Ba3Ga3Si (Imm2) | r2SCAN | incompressibility 30 GPa
tetragonal Ba2YCu3O6 (P4/mmm), (101) surface, ending in CuO over Ba | r2SCAN | surface energy 1.06 J/m2
β-Al0.25In0.25Ga1.5O3/β-Al0.75Ga1.25O3 on β-Al0.75Ga1.25O3(010) | a dielectric-dependent hybrid + spin-orbit coupling | CBO (β-Al0.75Ga1.25O3 − β-Al0.25In0.25Ga1.5O3) 0.848 eV | theoretical Eg(β-Al0.25In0.25Ga1.5O3) 5.085 eV | theoretical Eg(β-Al0.75Ga1.25O3) 5.973 eV
Ag5(AsO4)Se (P4/nmm) | r2SCAN shifted to the HSE06 gap | n∞ 2.46 | high-frequency dielectric constant 6.07 | refractive index at a wavelength of 589 nm 2.66 | long-wavelength birefringence 0.086 | Δn at 589 nm 0.121 | optical absorption edge at 1 μm⁻¹ (direct transitions only) 1.49 eV
In4O3 (I4/mmm) | OFR2 | average volume per atom 16.2 Å³/atom
Al4CO4 (Cmc21), negative charge carriers (e⁻) | r2SCAN + spin-orbit coupling | maximum power factor per unit relaxation time (PF/τ) at 600 K 7.2 ×10¹⁰ W/(m K² s) | maximum power factor per unit relaxation time (PF/τ) at 900 K 13 ×10¹⁰ W/(m K² s)
Li6WN4 (P42/nmc), at 300 K | r2SCAN | κL along a 9.3 W/m·K | lattice thermal conductivity along [010] 9.3 W/m·K | κL,c 9.2 W/m·K
amorphous Mg0.7Lu0.3O0.7N0.3 on GaN | r2SCAN (remark: a learned potential made the glass) | insulator mass density ρ 5.439 g/cm3 | ε∞ of the gate dielectric 3.911
MnCo3Si4 (R3), (2-1-13) surface | r2SCAN | surface energy 2.07 J/m2
SrCu2O2 (Fddd), Se_Cu, 1 in 12 | r2SCAN | substitution energy E_sub 0.96 eV
Mg(SCN)2·4H2O (P21/c) | r2SCAN+rVV10 | electric field gradient (EFG) Vzz at nitrogen nuclei -3.97 ×10²¹ V/m² | electric field gradient asymmetry η at the nitrogen nucleus 0.19 | magnitude of CQ(N) 1.96 MHz | highest ν_NQR(N) 1.57 MHz | electric field gradient (EFG) Vzz at magnesium nuclei 1.10 ×10²¹ V/m² | electric field gradient asymmetry η at the magnesium nucleus 0.77
P42/mnm RuO2(100) on Pnma GdGaO3(001) | r2SCAN+rVV10 | shortest nearest-neighbour distance across the interface 1.89 angstrom | interface dipole (ID) 0.90 eV
SrNi2Ga2 (P4/nmm) | r2SCAN | ΔHf -0.38 eV atom⁻¹
ErMoC2 (Pnma) | r2SCAN | mean interband ε″ (800–2500 nm) 25
Ba3In2SnBi6 (P-3m1) | r2SCAN+rVV10 | reflectivity at 450 nm 58 % | reflectivity at 550 nm 60 % | reflectivity at 633 nm 62 % | reflectivity at 650 nm 62 %
LaZrSbO6 (P312) | PBEsol | lowest ω_opt(Γ) (< 0 if imaginary) 90.54 cm^-1 | one-third of the trace of the high-frequency dielectric tensor 4.268 | orientationally averaged refractive index in the long-wavelength limit 2.066 | birefringence (ne − no) -0.158
a-Ta24.6Zr4.7O70.8 | r2SCAN (remark: a learned potential made the glass) | static dielectric constant 18.406
TaPd3Zn2 (P4/mmm) | r2SCAN | incompressibility 180 GPa
chalcopyrite CuAlSe2, holes in the valence band | r2SCAN + spin-orbit coupling | maximum power factor per unit relaxation time (PF/τ) at 300 K 14 ×10¹⁰ W/(m K² s) | maximum power factor per unit relaxation time (PF/τ) at 600 K 39 ×10¹⁰ W/(m K² s) | maximum power factor per unit relaxation time (PF/τ) at 900 K 55 ×10¹⁰ W/(m K² s)
Ti5NbFe4 (P4/mmm) | r2SCAN | mean interband ε″ (800–2500 nm) 34
Sc2PdGe (P21/m) | r2SCAN | calculated density 5.83 g/cm3 | ΔE vs. competing phases 14 meV atom⁻¹ | atomization energy per atom 4.92 eV atom⁻¹ | total density of states (TDOS) at EF 0.17 per eV per atom
Ni2HfGe2 (P4/nmm) | SevenNet-0 (machine-learned potential) | c11 154.0 GPa | c12 156.6 GPa | c13 137.7 GPa | c33 210.2 GPa | c44 18.29 GPa
Cs2BaCu2H6 (C2/m) | r2SCAN | electron effective mass for density of states calculations 1.7 m₀ | 300 K effective density of conduction-band states NC 5.5e+19 cm⁻³ | energy offset of the second conduction band from the first 1.06 eV | mh* 2.7 m₀ | mh* (DOS) 4.6 m₀ | effective density of states in the valence band at 300 K 2.5e+20 cm⁻³
MgIrGe (P-62m) | r2SCAN | CIE 1976 lightness 80 | CIE 1976 a* coordinate -5 | CIE b* 8 | metric chroma C*ab 10
HgBr2 (P3m1) | vdW-DF3-opt1 | ΔHf -0.69 eV atom⁻¹ [experiment: HgBr2 (Cmc21): formation enthalpy = -0.59 eV/atom (single crystal, 298 K)]
AmSI (R-3m) | r2SCAN+rVV10 | magnetic moment 2.00 μB per atom
CrIrTe (Cmcm) | r2SCAN+D3(BJ) | average volume per atom 19.9 Å³/atom
NiPtIn4 (P4/mmm) | r2SCAN | volume-normalised absorption cross-section of a small spherical particle in water over 400–700 nm 18 μm²/μm³ | volume-normalised absorption cross-section of a small spherical particle in water over 700–1350 nm 4.0 μm²/μm³
Ta5Mo4 (P-3m1) | r2SCAN | Ta 5d orbital occupancy per atom 3.9 | Ta 5d-band center vs. EF (occupied states) -2.01 eV | Mo 4d orbital occupancy per atom 5.3 | Mo 4d-band center vs. EF (occupied states) -1.98 eV
CaMg2Au2Zn2 (R-3m) | r2SCAN | spectral extent of optical hyperbolicity 0.00 eV | mean interband ε″ (800–2500 nm) 29
RhSbSe4 (C2/m) | HSEsol | theoretical E_gap 0.24 eV
Sr4Pt3Au (Pmm2) | r2SCAN | volume-normalised absorption cross-section of a small spherical particle in water over 400–700 nm 15 μm²/μm³ | volume-normalised absorption cross-section of a small spherical particle in water over 700–1350 nm 6.9 μm²/μm³